First-principles data

When trigonal GaCu₂ScO₄ (P3̄m1) is calculated with DFT (r2SCAN), the cell volume (Z = 1) is 95.25 Å³.
We ran r2SCAN+D4 on triclinic Nb₂TeSe₃I₄ (P1) and found that its cell volume is 318.5 Å³ and its number of formula units Z is 1.
We ran rigid-ion Morse (force field) on orthorhombic GeSn₃O₈ (Cmmm) and found that its cell volume is 270.7 Å³ and its number of formula units Z is 2.
We ran DFT-PBEsol on tetragonal Ga₂Co₂Y (I4/mmm) and found that its cell volume (10 atoms) is 157.4 Å³ and its volume per atom is 15.74 Å³.
When monoclinic Zr₂Er₂O₇ (C2/m) is calculated with DFT-PBEsol, the cell volume (Z = 2) is 351.0 Å³ and the volume per atom is 15.95 Å³.
We ran r2SCAN+rVV10 on tetragonal BiYO₂Br₂ (P4/nmm) and found that its cell volume is 246.2 Å³ and its number of formula units Z is 2.
We ran DFT (r2SCAN) on hexagonal RhAuO₂ (P6₃/mmc) and found that its cell volume (8 atoms) is 102.0 Å³.
We ran DFT-PBEsol on YAsSe (Pnma) and found that its cell volume is 259.1 Å³, its number of atoms in the cell is 12 and its volume per atom is 21.59 Å³.
We ran PET-MAD-S 1.6 (machine-learned potential) on trigonal Ga₂Cu₃ (P3̄m1) and found that its cell volume is 69.94 Å³, its number of formula units Z is 1 and its volume per atom is 13.99 Å³.
When monoclinic SrBa₅S₆ (C2/m) is calculated with r2SCAN+rVV10, the cell volume (24 atoms) is 761.5 Å³.
We ran r2SCAN+rVV10 on OsCd3In8Sn4As16 (I-4m2) and found that its cell volume is 1775 Å³ and its number of atoms in the cell is 64.
When Mg2Ag6Zn3 (C2/m) is calculated with DFT (r2SCAN), the cell volume (Z = 2) is 372.0 Å³.